ordered ScAs$_{0.5}$P$_{0.5}$ (P4/mmm, no. 123)
functional: DFT (r2SCAN)
states at the Fermi level per eV per atom of its element (Sc 3d): 0.13
states at the Fermi level per eV per atom of its element (As 4s): 0.00
states at the Fermi level per eV per atom of its element (As 4p): 0.081
states at the Fermi level per eV per atom of its element (P 3p): 0.081